Computed values

Within r2SCAN+U, SrNi2(PO4)2 (space group P-1) is found to have an energy above the convex hull of 0.0 meV per atom and a ρ of 4.37 g/cm3.